L12 ScIr3 / r2SCAN / unit cell volume (4 atoms): 60.55 Å³
rhombohedral Ta2V3Ge (No. 166) / WC / unit cell volume (hexagonal axes, Z = 3): 264.2 Å³
monoclinic Ba3TiGe2O9 (No. 15) / r2SCAN+rVV10 / volume of the unit cell: 1097 Å³ / number of formula units Z: 4 / volume per atom: 18.28 Å³
Ra2BiIrO6 (Fm-3m) / r2SCAN / conventional cell volume: 630.8 Å³ / number of formula units Z: 4
orthorhombic LuSe3 (No. 63) / r2SCAN+D3(BJ) / conventional cell volume: 354.5 Å³ / number of atoms in the cell: 16 / volume per atom: 22.15 Å³
trigonal CaAl2Si2 (No. 164) / vdW-DF-C09 / unit cell volume (Z = 1): 104.1 Å³ / volume per atom: 20.82 Å³
monoclinic Hf3CN2 (No. 12) / PBEsol / conventional cell volume (24 atoms): 279.0 Å³ / volume per atom: 11.62 Å³
rhombohedral B2NP (No. 160) / LDA / volume of the unit cell (hexagonal axes, 12 atoms): 102.3 Å³ / volume per atom: 8.523 Å³
monoclinic Na5Cl3Br2 (No. 12) / PET-MAD-S 1.6 (machine-learned potential) / unit cell volume: 474.2 Å³ / number of formula units Z: 2
cubic TaMn4Ru (No. 216) / HSE06 / unit cell volume: 289.0 Å³ / number of formula units Z: 4
rhombohedral HfTa2MoC4 (No. 160) / LDA / unit cell volume (hexagonal axes): 259.7 Å³ / number of formula units Z: 3 / volume per atom: 10.82 Å³
monoclinic Ga2S5 (No. 12) / r2SCAN+rVV10 / unit cell volume: 297.8 Å³ / number of atoms in the cell: 14 / volume per atom: 21.27 Å³
Ra2SrBr6 (P-62m) / r2SCAN / volume of the conventional unit cell: 308.1 Å³ / number of atoms in the cell: 9
cubic SiO2 (No. 230) / PBEsol / cell volume V: 1051 Å³ / number of atoms in the cell: 72
wurtzite BP (No. 186) / GFN1-xTB (tight binding) / unit cell volume (4 atoms): 47.93 Å³
orthorhombic K3Lu(BO3)2 (No. 62) / r2SCAN / unit-cell volume: 674.4 Å³ / number of formula units Z: 4
tetragonal TiCrGe (No. 129) / r2SCAN / unit cell volume: 91.50 Å³ / number of formula units Z: 2 / volume per atom: 15.25 Å³
tetragonal NaLaHf2O6 (No. 123) / r2SCAN / unit cell volume: 135.2 Å³ / number of formula units Z: 1 / volume per atom: 13.52 Å³
tetragonal Dy2MgPd2 (No. 127) / r2SCAN / cell volume V: 219.2 Å³ / number of formula units Z: 2
tetragonal BiSbOS2 (No. 129) / r2SCAN+rVV10 / unit cell volume: 207.3 Å³ / number of formula units Z: 2 / volume per atom: 20.73 Å³
orthorhombic PbInF7 (No. 59) / HSE06+D3 / cell volume V: 752.8 Å³ / number of atoms in the cell: 36
trigonal La2S2Te (No. 164) / PET-OMat-S (machine-learned potential) / volume of the conventional unit cell: 152.7 Å³ / number of formula units Z: 1
tetragonal Ti2NbB2 (No. 127) / r2SCAN+SOC / cell volume: 120.4 Å³ / number of atoms in the cell: 10
cubic In4P3As (No. 215) / GFN1-xTB (tight binding) / unit cell volume: 215.4 Å³ / number of formula units Z: 1